{"compound": "La3ScSn2", "space_group": "Immm", "method": "r2SCAN", "hull distance [meV per atom]": 41, "crystal binding energy relative to isolated atoms [eV per atom]": 4.44, "density of states at the Fermi energy [per eV per atom]": 0.71, "γ_band [mJ/(mol K²)]": 10.08, "volumetric mass density [g cm⁻³]": 6.00, "formation energy with SOC [eV per atom]": -0.721}